Sc2NiO5 (Cmcm) by r²SCAN+U → formation energy -2.59 eV per atom
Ni24Mn3Ge4Sb (Pm-3m) by r²SCAN → formation energy -0.18 eV per atom
K2Na2Cu4TeSe3 (Cm) by HSE06 → formation energy -0.78 eV per atom
CaRuSi2 (P4/mmm) by HSE06 → formation energy -0.44 eV per atom